First-principles data

| Compound | Space group | Theory | Result |
|---|---|---|---|
| Mg3La4Co2 | P2/m | r²SCAN | cell volume V (9 atoms) 243.5 Å³ |
| In4AlP3Sb2 | Cm | PBEsol+D3(BJ) | cell volume V 541.9 Å³; number of atoms in the cell 20 |
| ThOsC6 | P6/mmm | r2SCAN+rVV10 | cell volume V 193.1 Å³; number of atoms in the cell 16 |
| CsU(PO4)2 | C2/m | r2SCAN+U | cell volume V (Z = 2) 445.4 Å³ |
| Sr4Pd8Bi3Sb | Fmm2 | PBEsol | cell volume V (Z = 4) 1506 Å³; volume per atom 23.53 Å³ |
| CuNiSn2 | P-3m1 | PET-OMat-S (machine-learned potential) | cell volume V (4 atoms) 73.02 Å³ |
| GaAl2Sb3 | P3m1 | PBE | cell volume V (Z = 1) 181.0 Å³ |
| cristobalite-type BPO4 | I-4 | PBEsol+D3 | cell volume V (Z = 2) 118.8 Å³; volume per atom 9.897 Å³ |
| LiGaO2 | I-42d | WC | cell volume V 174.9 Å³; number of atoms in the cell 16 |
| Sr2EuNbO6 | P21/c | r²SCAN | cell volume V 288.4 Å³; number of formula units Z 2 |
| RuP | Pnma | SevenNet-0 (machine-learned potential) | cell volume V 113.3 Å³; number of atoms in the cell 8 |
| Mn3P2 | P42/mcm | r2SCAN+rVV10 | cell volume V 178.3 Å³; number of atoms in the cell 10 |
| luzonite (Cu3AsS4) | - | r²SCAN | cell volume V 289.9 Å³; number of formula units Z 2 |
| VW3S6Cl2 | P3m1 | r2SCAN+rVV10 | cell volume V 222.6 Å³; number of formula units Z 1; volume per atom 18.55 Å³ |
| FeCo7 | P4/mmm | PBE | cell volume V (Z = 1) 87.87 Å³ |
| Fe3Ga2 | R-3m | PBEsol | cell volume V (hexagonal axes) 180.5 Å³; number of atoms in the cell 15 |